Computed values

cubic Co₂AlSn [Fm-3m] | r²SCAN | density ρ 8.27 g/cm3 | energy above the convex hull of competing phases 142 meV atom⁻¹ | cohesive energy of the solid 4.20 eV atom⁻¹ | electronic density of states at the Fermi level N(EF) 0.28 per eV per atom
U(BH4)4 [Cmcm] | r2SCAN+rVV10 | density ρ 2.77 g/cm3; vs measured: U(BH4)4 (P43212): density 2.69 g/cm³
amorphous Al₁₇.₂B₁₅.₅Mg₉.₂O₅₈.₂ | r2SCAN+rVV10 (remark: a learned potential made the glass) | density ρ 2.707 g/cm3 | elastic modulus 108.356 GPa | mean coordination of the cations 4.106 | avg. bond length 1.747 angstrom | formation energy per atom (E_form) -2.919 eV atom⁻¹
Li2Ti6O13 [C2/m] | r²SCAN | density ρ 3.25 g/cm3 | energy above the convex hull of competing phases 27 meV atom⁻¹ | cohesive energy of the solid 6.42 eV atom⁻¹
B3 zinc(II) oxide | r²SCAN | density ρ 5.73 g/cm3 | energy above the convex hull of competing phases 9 meV atom⁻¹ | cohesive energy of the solid 3.78 eV atom⁻¹; vs measured: ZnO (P63mc): cohesive energy 174 kcal/mol; ZnO (hexagonal, P63mc): density 5.66 g/cm³
amorphous tungsten-platinum-phosphorus (74 at.% W, 8 at.% Pt and 18 at.% P) | r²SCAN (remark: a learned potential made the glass) | density ρ 16.8 g/cm3
orthorhombic ordered BaIn₀.₇₅Al₀.₂₅ [Pmm2] | r²SCAN | density ρ 4.70 g/cm3
triclinic In₁₄CrGe₆S₂₈ [P-1] | r2SCANh | density ρ 4.51 g/cm3 | energy above the convex hull of competing phases 91 meV atom⁻¹
orthorhombic VTiTaSi₃ [Imm2] | r²SCAN | density ρ 6.315 g/cm3 | average nearest-neighbor distance 2.485 angstrom | lattice parameter a 3.579 angstrom | b-axis length 5.048 angstrom | lattice parameter c 10.60 angstrom | mean distance between the silicon site and the 6 closest atoms 2.519 angstrom
cubic Ti₂IrRh [Fm-3m] | r²SCAN | density ρ 10.94 g/cm3 | average nearest-neighbor distance 2.681 angstrom | lattice parameter a 6.191 angstrom | mean distance between the titanium site and the 8 closest atoms 2.681 angstrom
rhombohedral MgAs₂Te₄ [R-3m] | r2SCAN+rVV10 | density ρ 5.82 g/cm3 | energy above the convex hull of competing phases 55 meV atom⁻¹ | cohesive energy of the solid 2.82 eV atom⁻¹
orthorhombic calcium gadolinium aluminate [Aem2] | r²SCAN | density ρ 6.01 g/cm3 | energy above the convex hull of competing phases 5 meV atom⁻¹ | cohesive energy of the solid 6.48 eV atom⁻¹
monoclinic C₅FeS₅ [C2/c] | r2SCAN+rVV10 | density ρ 1.858 g/cm3 | average nearest-neighbor distance 1.564 angstrom | lattice parameter a 13.31 angstrom | b-axis length 7.454 angstrom | lattice parameter c 10.69 angstrom | lattice parameter β (conventional cell) 111.5 deg
orthorhombic NbRu₂Al₆ [Fmmm] | PBEsol | density ρ 5.746 g/cm3 | average nearest-neighbor distance 2.606 angstrom | lattice parameter a 4.521 angstrom | b-axis length 8.595 angstrom | lattice parameter c 13.59 angstrom | mean distance between the niobium site and the 14 closest atoms 2.859 angstrom
A15 V₃Au [Pm-3n] | r²SCAN | density ρ 9.97 g/cm3
Sr2Al2O5 [Ima2] | r²SCAN | density ρ 4.59 g/cm3 | energy above the convex hull of competing phases 52 meV atom⁻¹ | cohesive energy of the solid 5.99 eV atom⁻¹
monoclinic Zn₃Sb₂P₄ [P2₁/c] | r2SCAN+rVV10 | density ρ 4.54 g/cm3 | energy above the convex hull of competing phases 52 meV atom⁻¹ | cohesive energy of the solid 2.93 eV atom⁻¹
hexagonal La₈S [P-62m] | r²SCAN | density ρ 6.03 g/cm3
ScIn3O3 [R3] | r²SCAN | density ρ 6.12 g/cm3 | energy above the convex hull of competing phases 56 meV atom⁻¹ | cohesive energy of the solid 4.81 eV atom⁻¹ | electronic density of states at the Fermi level N(EF) 0.14 per eV per atom
Mg4Zn3O7 [C2/m] | r²SCAN | density ρ 5.07 g/cm3 | energy above the convex hull of competing phases 39 meV atom⁻¹ | cohesive energy of the solid 4.59 eV atom⁻¹
monoclinic PtRhSbTe₃ [P2₁] | r2SCAN+rVV10 | density ρ 9.63 g/cm3 | energy above the convex hull of competing phases 83 meV atom⁻¹ | cohesive energy of the solid 4.13 eV atom⁻¹ | electronic density of states at the Fermi level N(EF) 0.56 per eV per atom
orthorhombic TiInSi [Cmcm] | r²SCAN | density ρ 6.057 g/cm3 | average nearest-neighbor distance 2.658 angstrom | lattice parameter a 3.859 angstrom | b-axis length 14.15 angstrom | lattice parameter c 3.832 angstrom | mean distance between the indium site and the 12 closest atoms 3.042 angstrom
K4LiSn2N3 [C2] | r²SCAN | density ρ 2.33 g/cm3 | energy above the convex hull of competing phases 89 meV atom⁻¹ | cohesive energy of the solid 2.79 eV atom⁻¹
Bi2B6O9 [C2] | r2SCAN+rVV10 | density ρ 4.50 g/cm3 | energy above the convex hull of competing phases 62 meV atom⁻¹ | cohesive energy of the solid 6.25 eV atom⁻¹